formula; space group; theory; net magnetic moment per formula unit [μB]
VRe5N3; P63mc; r2SCAN; 0.00
monoclinic Fr2NaCu2Cl6; C2/m, No. 12; r2SCAN+rVV10; 1.00